crystal, symmetry, theory, remark, result
UFe₂In intermetallic, "Fm-3m, cubic", r2SCAN, doubtful, cell volume V 281.6 Å³; number of atoms in the cell 16; volume per atom 17.60 Å³
La2HfZrO7, Cm, r2SCAN, -, cell volume V 399.2 Å³; number of atoms in the cell 22
indium gallium aluminum nitride In₂GaAlN₄, "R3m, rhombohedral", SevenNet-l3i5 (machine-learned potential), -, cell volume V (hexagonal axes) 326.1 Å³; number of formula units Z 3
BaMg₃Pb₉ intermetallic, "C2/m, monoclinic", r2SCAN, -, cell volume V 786.5 Å³; number of formula units Z 2; volume per atom 30.25 Å³
aluminum bismuth selenide AlBiSe, "P2₁/m, monoclinic", LDA, -, cell volume V (6 atoms) 169.2 Å³
HfMoSn, I4mm, PBEsol, -, cell volume V 112.7 Å³; number of formula units Z 2
lutetium scandium indium sulfide LuScIn₄S₈, "C2/m, monoclinic", HISS, -, cell volume V (Z = 2) 659.5 Å³; volume per atom 23.55 Å³
BeO2, Pa-3, LDA, -, cell volume V (12 atoms) 75.54 Å³
Pd₄Cu₃Al₂ intermetallic, "P-3m1, trigonal", PET-OMat-S (machine-learned potential), -, cell volume V 123.8 Å³; number of formula units Z 1
ScCu₂ intermetallic, "I4/mmm, tetragonal", PET-OMAD-S (machine-learned potential), -, cell volume V 87.15 Å³; number of atoms in the cell 6
In3Ga5As8, R3m, PET-OMAD-S (machine-learned potential), -, "cell volume V (hexagonal axes, 48 atoms) 1191 Å³; volume per atom 24.81 Å³"
AuCoP, F-43m, MACE-MPA-0 (machine-learned potential), -, cell volume V (12 atoms) 175.1 Å³